compound & theory & remark & n(1550 nm) \\
\hline
glassy Ga$_8$Se$_{92}$ & r2SCAN with HSE06's shift & a learned potential made the glass & 2.673 \\